P-type conduction in hafnium pentatelluride (Cmcm) was studied in r2SCAN with spin–orbit coupling (remark: The undoped crystal's own electrons and holes change the coefficient by 10 μV/K or more up to 10¹⁹ per cm³ at 300 K, up to 10²⁰ at 600 K and up to 10²⁰ at 900 K, and the second set's often at heavier doping and lower temperature too. Those values, of which some even have their sign reversed, hang on the gap, and on giving electrons and holes the same relaxation time. r2SCAN can close a real gap. HSE06 gives these bands a gap of 0.06 eV), where its thermoelectric power at 300 K and a carrier density of 1e+18 cm⁻³ equals -54 uV/K, its thermoelectric power at 300 K and a carrier density of 1e+19 cm⁻³ equals 71 uV/K and its thermoelectric power at 300 K and a carrier density of 1e+20 cm⁻³ equals 60 uV/K.
Free carriers (electrons) in rhombohedral calcium monouranate was studied in HSE06 with spin–orbit coupling (remark: The electrons are so heavy that they may hop rather than move in bands, which the calculation assumes), where its thermoelectric power at 300 K and a carrier density of 1e+18 cm⁻³ equals -809 uV/K, its thermoelectric power at 300 K and a carrier density of 1e+19 cm⁻³ equals -611 uV/K, its thermoelectric power at 300 K and a carrier density of 1e+20 cm⁻³ equals -412 uV/K and its thermoelectric power at 300 K and a carrier density of 1e+21 cm⁻³ equals -216 uV/K.
Holes in La3BiO3 (C2/m) was studied in r2SCAN with spin–orbit coupling (remark: The undoped crystal's own electrons and holes change the coefficient by 10 μV/K or more up to 10¹⁸ per cm³ at 600 K and up to 10¹⁹ at 900 K, and the second set's often at heavier doping and lower temperature too. Those values hang on the gap, and on giving electrons and holes the same relaxation time. r2SCAN usually makes a gap too narrow. HSE06 gives these bands a gap of 0.89 eV), where its thermoelectric power at 300 K and a carrier density of 1e+18 cm⁻³ equals 499 uV/K, its thermoelectric power at 300 K and a carrier density of 1e+19 cm⁻³ equals 306 uV/K, its thermoelectric power at 300 K and a carrier density of 1e+20 cm⁻³ equals 143 uV/K and its thermoelectric power at 300 K and a carrier density of 1e+21 cm⁻³ equals 39 uV/K.
Within HSE06 with spin–orbit coupling, free carriers (electrons) in lanthanum orthoantimonate (P2$_{1}$/c) is found to have a thermoelectric power at 300 K and a carrier density of 1e+18 cm⁻³ of -406 uV/K, a thermoelectric power at 300 K and a carrier density of 1e+19 cm⁻³ of -215 uV/K and a thermoelectric power at 300 K and a carrier density of 1e+20 cm⁻³ of -71 uV/K.
Free carriers (electrons) in Y$_{3}$CuSiS$_{7}$ (P6$_{3}$) was studied in HSE06 with spin–orbit coupling, where its thermoelectric power at 300 K and a carrier density of 1e+18 cm⁻³ equals -519 uV/K, its thermoelectric power at 300 K and a carrier density of 1e+19 cm⁻³ equals -322 uV/K and its thermoelectric power at 300 K and a carrier density of 1e+20 cm⁻³ equals -143 uV/K.
Within HSE06 with spin–orbit coupling, p-type conduction in In$_{2}$BP$_{3}$O$_{12}$ (P6$_{3}$/m) (remark: The holes are so heavy that they may hop rather than move in bands, which the calculation assumes) is found to have a thermoelectric power at 300 K and a carrier density of 1e+18 cm⁻³ of 756 uV/K, a thermoelectric power at 300 K and a carrier density of 1e+19 cm⁻³ of 558 uV/K, a thermoelectric power at 300 K and a carrier density of 1e+20 cm⁻³ of 360 uV/K and a thermoelectric power at 300 K and a carrier density of 1e+21 cm⁻³ of 169 uV/K.
Free carriers (electrons) in GeSi$_{2}$As$_{3}$ (C2/m) was studied in r2SCAN with spin–orbit coupling (remark: The undoped crystal's own electrons and holes change the coefficient by 10 μV/K or more up to 10¹⁸ per cm³ at 900 K, and the second set's often at heavier doping and lower temperature too. Those values hang on the gap, and on giving electrons and holes the same relaxation time. r2SCAN usually makes a gap too narrow. HSE06 gives these bands a gap of 1.24 eV), where its thermoelectric power at 300 K and a carrier density of 1e+18 cm⁻³ equals -487 uV/K, its thermoelectric power at 300 K and a carrier density of 1e+19 cm⁻³ equals -292 uV/K, its thermoelectric power at 300 K and a carrier density of 1e+20 cm⁻³ equals -120 uV/K and its thermoelectric power at 300 K and a carrier density of 1e+21 cm⁻³ equals -32 uV/K.